Calculations on Cr2SeS2 (C2/m) with r2SCAN yield a cell volume of 358.2 Å³ and a number of formula units Z of 4. With r2SCAN+rVV10, we obtain for Mg2AgGaSe4 (I-42m) a unit cell volume (Z = 2) of 403.8 Å³. With LDA, we obtain for zirconium tetrachloride (ZrCl4) (P2/c) a unit cell volume (10 atoms) of 246.3 Å³. Calculations on MnCo2 (Fd-3m) with PBEsol yield a volume of the conventional unit cell (Z = 8) of 279.1 Å³ and a volume per atom of 11.63 Å³. With SCAN+rVV10, we obtain for Ba4SiGeTe8 (Pm) a cell volume of 527.3 Å³ and a number of formula units Z of 1. With r2SCAN+D3(BJ)-ATM, we obtain for Au2HgSiS3Te (Cm) (remark: doubtful: it relaxed to a cell whose proportions differ from the given one's by over 8%) a unit-cell volume (Z = 2) of 387.2 Å³. Calculations on BaCuSO6 (P312) with MACE-MPA-0 (machine-learned potential) yield a volume of the unit cell of 122.1 Å³ and a number of formula units Z of 1. With PBEsol, we obtain for AgZnCdTlS4 (I-4) a unit cell volume (16 atoms) of 372.6 Å³ and a volume per atom of 23.29 Å³. With PBE+U, we obtain for RbGdCdSe3 (Cmcm) a cell volume (24 atoms) of 765.8 Å³ and a volume per atom of 31.91 Å³. With PBEsol, we obtain for CsAgAu2Se2 (P-1) a unit-cell volume of 184.0 Å³ and a number of formula units Z of 1. With LDA, we obtain for Ga3As2Sb (P3m1) a unit-cell volume (6 atoms) of 144.4 Å³. Calculations on Pb2GeSn (P3m1) with PET-MAD-S 1.6 (machine-learned potential) yield a unit-cell volume of 141.2 Å³, a number of formula units Z of 1 and a volume per atom of 35.29 Å³. With LDA, we obtain for Sr2Pb4O4BrCl3 (P1) a cell volume V of 318.0 Å³ and a number of atoms in the cell of 14. Calculations on CeCmO4 (I4_1/amd) with r2SCAN yield a cell volume of 317.5 Å³ and a number of atoms in the cell of 24. Calculations on Pb2Sn2Se3Te (Cm) with r2SCAN+rVV10 yield a unit cell volume of 467.7 Å³ and a number of formula units Z of 2. Calculations on Fe2Pt3Ni3 (Cmmm) with EAM (force field) yield a unit cell volume of 194.3 Å³ and a number of formula units Z of 2. With r2SCAN, we obtain for ZrTi2TaGe2 (P4mm) a cell volume V of 102.3 Å³ and a number of formula units Z of 1. Calculations on beta-copper(I) tetraiodomercurate(II) (I-42m) with MACE-MPA-0 (machine-learned potential) yield a cell volume V (Z = 2) of 495.5 Å³. With r2SCAN+rVV10, we obtain for CsAuI2Br (I4/mmm) a volume of the unit cell of 761.2 Å³ and a number of atoms in the cell of 20. Calculations on Bi2ScAlO6 (P4/mmm) with MACE-MPA-0 (machine-learned potential) yield a volume of the conventional unit cell of 122.8 Å³ and a number of atoms in the cell of 10. Calculations on Cd3In (Pm-3m) with HSEsol yield a unit cell volume of 87.89 Å³ and a number of formula units Z of 1. Calculations on Ti2Pt3 (C2/m) with HSE06 yield a unit cell volume of 152.5 Å³, a number of atoms in the cell of 10 and a volume per atom of 15.25 Å³. With r2SCAN, we obtain for CuMoFe2Pt4 (P4/mmm) a volume of the conventional unit cell (8 atoms) of 113.1 Å³ and a volume per atom of 14.13 Å³. With rigid-ion Morse (force field), we obtain for tin dioxide (SnO2) (Pccn) a volume of the unit cell (24 atoms) of 432.9 Å³. With r2SCAN+rVV10, we obtain for potassium sulfite (K2SO3) (P-3m1) a cell volume V (12 atoms) of 207.6 Å³. Calculations on Ba2Mg5Ga3 (Ibam) with r2SCAN yield a unit-cell volume of 1095 Å³, a number of formula units Z of 4 and a volume per atom of 27.38 Å³. Calculations on Tl2MnPdCl6 (R32) with r2SCAN+U yield a unit-cell volume (hexagonal axes) of 1484 Å³ and a number of formula units Z of 6. With r2SCAN, we obtain for RbCdBr3 (I4/mcm) a cell volume V (Z = 4) of 652.0 Å³. Calculations on L10 NiCu with BLYP yield a volume of the conventional unit cell of 23.58 Å³, a number of atoms in the cell of 2 and a volume per atom of 11.79 Å³. Calculations on In2Al4AsP3Sb2 (C2) with LDA yield a cell volume (Z = 2) of 587.5 Å³. With PET-OMat-S (machine-learned potential), we obtain for FeMn2 (P-3m1) a conventional cell volume of 33.43 Å³, a number of formula units Z of 1 and a volume per atom of 11.14 Å³. With r2SCAN, we obtain for ScCuIn (P-62m) a volume of the conventional unit cell (Z = 3) of 166.0 Å³.